amorphous Si58Mg21P21 oxide | r2SCAN+rVV10 (remark: a learned potential made the glass) | isochoric specific heat capacity from harmonic phonons at 500 K: 0.982 J g⁻¹ K⁻¹ | isochoric specific heat capacity from harmonic phonons at 600 K: 1.04 J g⁻¹ K⁻¹